{"compound": "GeTiV", "space_group": "No. 129", "method": "PET-MAD-S 1.6 (machine-learned potential)", "unit-cell volume [Å³]": 90.41, "number of formula units Z": 2}
{"compound": "FeV4W", "space_group": "No. 65", "method": "PET-OMat-S (machine-learned potential)", "unit cell volume [Å³]": 159.4, "number of formula units Z": 2}
{"compound": "AlCoPt", "space_group": "No. 194", "method": "r²SCAN", "remark": "doubtful", "unit cell volume [Å³]": 78.88, "number of atoms in the cell": 6}
{"compound": "ZrSiCSn", "space_group": "P3m1", "method": "MACE-MPA-0 (machine-learned potential)", "cell volume (Z = 2) [Å³]": 137.5}
{"compound": "F3K", "space_group": "No. 141", "method": "r²SCAN", "cell volume [Å³]": 257.0, "number of formula units Z": 4, "volume per atom [Å³]": 16.06}
{"compound": "copper(I) sulfide (Cu2S)", "space_group": "No. 224", "method": "r²SCAN", "cell volume [Å³]": 118.1, "number of formula units Z": 2, "volume per atom [Å³]": 19.69}
{"compound": "Ge3S8Sn", "space_group": "No. 1", "method": "GGA-PBEsol", "unit cell volume [Å³]": 290.1, "number of formula units Z": 1}
{"compound": "Fe5Co2Pd2Ni", "space_group": "Amm2", "method": "EAM (force field)", "remark": "doubtful: it relaxed to a cell whose proportions differ from the given one's by over 8%", "volume of the unit cell [Å³]": 242.5, "number of formula units Z": 2}
{"compound": "CrNi4Pt7", "space_group": "No. 2", "method": "r²SCAN", "cell volume V [Å³]": 166.0, "number of atoms in the cell": 12}
{"compound": "CsGe2Cl5", "space_group": "Pmn21", "method": "r2SCAN+rVV10", "unit-cell volume (Z = 2) [Å³]": 486.6}
{"compound": "HfTiWAu", "space_group": "P4/nmm", "method": "r²SCAN", "cell volume V (8 atoms) [Å³]": 138.9}
{"compound": "MgCu2SiSeTe3", "space_group": "Cm", "method": "HSE", "conventional cell volume (Z = 2) [Å³]": 423.8, "volume per atom [Å³]": 26.49}
{"compound": "Cr2F7In2", "space_group": "No. 65", "method": "r2SCAN+U+rVV10", "unit-cell volume [Å³]": 301.2, "number of atoms in the cell": 22}
{"compound": "Al2InSb3", "space_group": "No. 9", "method": "r2SCAN+D3(BJ)", "volume of the unit cell [Å³]": 737.5, "number of formula units Z": 4}
{"compound": "Li5F3Cl2", "space_group": "R-3m", "method": "PET-OMAD-S+D3(BJ) (machine-learned potential)", "volume of the unit cell (hexagonal axes, 30 atoms) [Å³]": 324.2}
{"compound": "Ge", "space_group": "Cmcm", "method": "Tersoff (force field)", "volume of the unit cell (8 atoms) [Å³]": 181.0, "volume per atom [Å³]": 22.63}
{"compound": "MnTa2", "space_group": "No. 139", "method": "r²SCAN", "conventional cell volume [Å³]": 92.97, "number of atoms in the cell": 6}
{"compound": "1T-HfSe2", "space_group": "P-3m1", "method": "rev-vdW-DF2", "unit-cell volume (3 atoms) [Å³]": 74.64, "volume per atom [Å³]": 24.88}
{"compound": "Sr5Bi3", "space_group": "P63/mcm", "method": "r2SCAN+rVV10", "unit cell volume [Å³]": 605.9, "number of atoms in the cell": 16}
{"compound": "HfPb", "space_group": "No. 221", "method": "r²SCAN", "cell volume (2 atoms) [Å³]": 46.37}
{"compound": "Hf2S4Se4SnZr", "space_group": "No. 12", "method": "rVV10", "cell volume [Å³]": 595.4, "number of formula units Z": 2, "volume per atom [Å³]": 24.81}
{"compound": "AsCa4H4P3Zn4", "space_group": "No. 8", "method": "r²SCAN", "volume of the unit cell (32 atoms) [Å³]": 542.5, "volume per atom [Å³]": 16.95}
{"compound": "HgS4Tl2", "space_group": "No. 122", "method": "r2SCAN+rVV10", "conventional cell volume (28 atoms) [Å³]": 752.4}
{"compound": "thallium monotelluride (TlTe)", "space_group": "No. 140", "method": "r²SCAN", "volume of the unit cell (16 atoms) [Å³]": 549.9}
{"compound": "Ge2LaLi6", "space_group": "No. 164", "method": "r2SCAN+rVV10", "cell volume V (9 atoms) [Å³]": 177.4}
{"compound": "AgAsF6I2", "space_group": "No. 10", "method": "r²SCAN", "volume of the conventional unit cell (Z = 1) [Å³]": 216.2}
{"compound": "AlInP2", "space_group": "No. 156", "method": "DFT-LDA", "volume of the unit cell [Å³]": 89.48, "number of atoms in the cell": 4, "volume per atom [Å³]": 22.37}
{"compound": "AlCu8Mn4Ni3", "space_group": "No. 123", "method": "r²SCAN", "conventional cell volume (16 atoms) [Å³]": 192.6, "volume per atom [Å³]": 12.04}
{"compound": "F8LiRb3Zn2", "space_group": "No. 164", "method": "r²SCAN", "cell volume [Å³]": 227.4, "number of atoms in the cell": 14}
{"compound": "PtSrTi", "space_group": "No. 129", "method": "LAK", "unit cell volume (Z = 2) [Å³]": 154.6, "volume per atom [Å³]": 25.77}
{"compound": "O4S2Zn2", "space_group": "No. 9", "method": "r²SCAN", "unit-cell volume (32 atoms) [Å³]": 475.8}
{"compound": "zirconium monotelluride (ZrTe)", "space_group": "No. 186", "method": "rMS-RPBEl", "cell volume [Å³]": 112.0, "number of formula units Z": 2}